Computed values

* Sr2AgAs2O8 (space group C2/m): DFT-r2SCAN ΔE_f -1.94 eV/atom
* LaMnSe3 (space group Pnma): DFT-r2SCAN d_NN(Mn–Se) 2.53 Å, d_NN(La–Se) 3.11 Å
* phosphorus trifluoride (PF3) (space group P213): optB86b-vdW D_calc 2.00 g/cm³, energy relative to the most stable decomposition products 8 meV/atom
* Ir7Ta (space group Fm-3m): PET-MAD-S 1.6 (machine-learned potential) bulk modulus K 281 GPa
* PaMnYO6 (space group P312): r2SCAN+U shifted to the HSE06 gap n_∞ 2.27, high-frequency relative permittivity 5.13, real refractive index (589 nm) 2.37, zero-frequency electronic birefringence Δn(0) 0.014, optical birefringence at 589 nm 0.009, Abbe number (ν_d) 16
* AgLa4C (space group C2/c): DFT-r2SCAN spectral width of the indefinite-permittivity range 0.00 eV, interband ε_2 averaged over 800–2500 nm 38
* half-Heusler BiRhZr: DFT-r2SCAN maximum longitudinal piezoelectric stress coefficient 0.67 C/m², longitudinal piezoelectric d constant maximised over direction 6.0 pC/N, maximum shear piezoelectric coefficient d 10.5 pC/N, abs(d_h) 0.0 pC/N, largest longitudinal piezoelectric voltage constant 27.5 mV m/N, square of the maximum thickness-mode electromechanical coupling factor 1.0 %
* V2MoB6 (space group P6/mmm): DFT-PBEsol lowest zone-center optical phonon frequency (negative if imaginary) 148.4 cm⁻¹, phonon resistivity ρ_ph perpendicular to c at T = 300 K 23.48 micro-ohm cm, ρ_ph(300 K) along c 15.62 micro-ohm cm, electron-phonon mass enhancement parameter λ 0.642, electron mean free path at 300 K 4.701 nm
* Ga12InY4 (space group Im-3m): DFT-r2SCAN imaginary part of the interband dielectric function at 0.5 eV 124, imaginary part of the interband dielectric function at 0.75 eV 63, imaginary part of the interband dielectric function at 1 eV 50, imaginary part of the interband dielectric function at 1.25 eV 49, imaginary part of the interband dielectric function at 1.5 eV 42, imaginary part of the interband dielectric function at 2 eV 35
* Sc4MnMgSe8 (space group F-43m): DFT-r2SCAN V/N 24.7 Å3/atom
* Al2GaCu3Se6 (space group C2), N_Se center, 4c site (0.08, 0.38, 0.67), most favorable growth conditions for this defect: r2SCAN with HSE06 band edges defect formation enthalpy with the Fermi energy at midgap 2.03 eV
* PdCuTlCl5 (space group C2/c): r2SCAN+U+rVV10 Tl 6s contribution to N(E_F) in states per eV per Tl atom 0.003, Tl 6p contribution to N(E_F) in states per eV per Tl atom 0.012, Cu 3d contribution to N(E_F) in states per eV per Cu atom 0.069, Pd 4d contribution to N(E_F) in states per eV per Pd atom 0.60, Cl 3p contribution to N(E_F) in states per eV per Cl atom 0.14
* Sc3Ir2PdSn3 (space group P-62m): DFT-r2SCAN ħΩ_p 2.3 eV, rms Fermi velocity √⟨v_F²⟩ 0.46 ×10⁶ m/s, density of states at the Fermi level for both spins 0.18 per eV per atom, Eliashberg coupling constant λ 0.19, electron–phonon transport coupling constant λ_tr 0.27, energy below which phonons contribute 50% of the transport coupling constant λ_tr 11 meV
* InCu2 (space group P4/nmm): DFT-r2SCAN near-Fermi-level density of states (DOS, window half-width ≈ 0.2 eV) 0.363 states/eV per atom, free-carrier plasma energy averaged over all directions 9.409 eV, basal-plane Drude plasma energy ħω_p 9.671 eV, c-axis Drude plasma frequency 8.863 eV, direction-averaged resistivity scaling figure of merit (ρ_0λ) 6.988 10⁻¹⁶ Ω m², basal-plane ρλ 6.601 10⁻¹⁶ Ω m²
* PdMg3La (space group P21/m): DFT-r2SCAN La 5d contribution to N(E_F) in states per eV per La atom 0.94, La 4f contribution to N(E_F) in states per eV per La atom 0.095, Pd 4d contribution to N(E_F) in states per eV per Pd atom 0.11
* WCrYO6 (space group P-31c): r2SCAN+U absolute difference between majority- and minority-spin VBM energies 1.29 eV, energy of the other spin channel's band edge above the conduction band minimum 0.08 eV
* Si(110) covered by Zr2Ni: r2SCAN with HSE06 band edges (remark: this method failed its lab check) Φ_Bn 0.38 eV, Φ_Bp 0.74 eV
* CdK6O4 (space group P63mc): DFT-r2SCAN m_e* (∥ ab) 0.44 m0, electron effective mass along c 0.47 m0
* NiGeF6 (space group P-31c): r2SCAN+U E above hull 15 meV/atom, D_calc 4.59 g/cm³
* NaAlSi3O8 (space group Pc): DFT-HSE06 calculated bandgap 6.94 eV
* Ca8Sb5As (space group I-4): r2SCAN+rVV10 ΔE_f -1.20 eV/atom
* VCoTe2 (space group Cmce): r2SCAN+rVV10 magnitude of the Co spin magnetic moment with spin-orbit coupling 1.54 μB, magnitude of the V spin magnetic moment with spin-orbit coupling 1.70 μB
* Cu3KTe2 (space group C2/m): DFT-r2SCAN low-frequency dielectric constant 14.0
* V2NiPd8 (space group C2/m): DFT-r2SCAN electric field gradient V_zz at V 0.89 ×10²¹ V/m², η_Q(V) 0.92, absolute value of eQV_zz/h at the vanadium nucleus 1.12 MHz, frequency of the uppermost V NQR line 0.219 MHz, electric field gradient V_zz at Ni 4.03 ×10²¹ V/m², η_Q(Ni) 0.08
* Ti3Si (space group Pmmn): DFT-r2SCAN electron-phonon mass enhancement parameter λ 0.418, electron mean free path at 300 K 3.293 nm
* AlCuNiHf (space group P-3m1): DFT-HSE06 V/N 14.8 Å3/atom
* Au3Ca7 (space group P63mc): DFT-r2SCAN electronic density of states at the Fermi level N(E_F) 0.64 per eV per atom
* CrFeZnO4 spinel (space group Imma): r2SCAN+U hydrostatic pressure coefficient of the energy gap -11.3 meV/GPa, calculated band gap volume deformation potential 2.15 eV, calculated change in the smallest direct energy gap per unit volumetric strain 2.26 eV, relative change in magnetic moment per unit volumetric strain, (dM/M)/(dV/V) 0.16, bulk modulus (K) 191 GPa
* zinc orthostannate (Zn2SnO4) (space group Pnma): DFT-HSE06 calculated minimum direct band gap 2.91 eV, D_calc 5.04 g/cm³, energy relative to the most stable decomposition products 167 meV/atom; vs lab value: Zn2SnO4 (spinel, Fd-3m): density = 6.393 g/cm³ (X-ray density)
* hexagonal gallium nitride, Be_Ga–V_Ga pair: DFT-r2SCAN (remark: Be_Ga–v_Ga(+1) can rearrange into a lower defect; the host may rearrange around Be_Ga–v_Ga(+1); Be_Ga–v_Ga(0) can rearrange into a lower defect; Be_Ga–v_Ga can rearrange into a lower defect) (+/0) level relative to the valence band maximum -0.25 eV
* Y3Cu2Ga9 (space group Immm), (001) surface: DFT-r2SCAN work function φ 3.87 eV
* Al2O3 glass, holes trapped by the film itself, site-to-site average: DFT-HSE06 (remark: this method failed its lab check; a learned potential made the glass) effective correlation energy U_eff at q = +1 0.33 eV